Calculated properties

cubic ordered Hf0.75Zr0.25C in No. 221 / PBEsol / unit cell volume 98.71 Å³ / number of atoms in the cell 8 / volume per atom 12.34 Å³
Mo4S7Se in P3m1 / PBE+D3(BJ) / unit cell volume 210.6 Å³ / number of formula units Z 1
rhombohedral LaYO2 in No. 166 / GAM / unit cell volume (hexagonal axes) 257.0 Å³ / number of atoms in the cell 12
monoclinic HfTi2O6 in No. 5 / PBE / unit cell volume (Z = 2) 381.2 Å³
orthorhombic Ca2MoCu in No. 71 / r2SCAN / unit cell volume (Z = 40) 4317 Å³
tetragonal Cu3In in No. 139 / PBEsol / unit cell volume (16 atoms) 217.7 Å³ / volume per atom 13.61 Å³
L10 PdCu / AM05 / unit cell volume (Z = 1) 25.93 Å³
orthorhombic In6NP5 in No. 21 / SevenNet-0 (machine-learned potential) / unit cell volume 584.4 Å³ / number of formula units Z 2